Computed values

## SrW2O6 [C2/m]
r²SCAN+U results
average frequency weighted by the Sr partial VDOS: 122 cm-1
average frequency weighted by the W partial VDOS: 176 cm-1
average frequency weighted by the O partial VDOS: 456 cm-1

## orthorhombic Pd$_5$AgAu$_2$ [Pbam]
r²SCAN results
plasma frequency: 4.74 eV
√⟨v_F²⟩: 4.44 ×10⁵ m/s
product of electrical resistivity ρ and carrier mean free path λ: 12.0 ×10⁻¹⁶ Ω m²
smallest principal plasma frequency: 4.56 eV
ω$_p$,max: 4.84 eV
resistivity scaling figure of merit ρλ for the best axis: 9.88 ×10⁻¹⁶ Ω m²

## tetragonal Ba$_2$Au$_3$ZnSn$_4$ [P$\bar{4}$m2]
r²SCAN results
principal component of the electric field gradient at the barium site: 4.43 ×10²¹ V/m²
EFG asymmetry parameter η at the Ba site: 0.45
magnitude of C$_Q$(Ba): 25.3 MHz
maximum barium nuclear quadrupole resonance (NQR) frequency: 13.1 MHz
principal component of the electric field gradient at the zinc site: -3.20 ×10²¹ V/m²
EFG asymmetry parameter η at the Zn site: 0.00

## Ti5Ni3 [P4/mmm], -1.2% biaxial strain in the (001) plane
SevenNet-0 (machine-learned potential) results
average volume per atom: 14.0 Å^3/atom